Simulation summary

crystal & space group & theory & remark & magnetic moment [μB/formula unit] \\
\hline
monoclinic C13 N2 Rb4 & P2/m, #10 & r2SCAN+rVV10 & - & 0.00 \\
orthorhombic Mo5 Ti1 V6 & Cmmm, #65 & r2SCAN+rVV10 & the magnetic order is undecided & 1.49 \\
cubic lithium antimonide & - & r2SCAN & - & 0.00 \\
Fe2Zn & C2/m & r2SCAN & - & 5.35 \\
orthorhombic Cu1 Ga1 P4 Si2 & Pmn2$_1$, #31 & r2SCAN & - & 0.00 \\
FeCo2Ga & Cmmm & r2SCAN & another spin order may be lower & 5.27 \\
rhombohedral Mo7 W1 & R$\bar{3}$m, #166 & r2SCAN & - & 0.00 \\
orthorhombic lutetium hafnate & Cmmm, #65 & HSE06 & - & 0.00 \\
Cs2ZrCl6 & Fm-3m & r2SCAN+rVV10 & - & 0.00 \\
orthorhombic Mg1 O16 Sb2 Ti5 & Cmmm, #65 & r2SCAN & - & 0.00 \\
monoclinic Ca1 O8 P2 W1 & C2/m, #12 & r2SCAN+U & - & 0.00 \\
Mg3Sc2N4 & P-3m1 & r2SCAN & - & 0.00 \\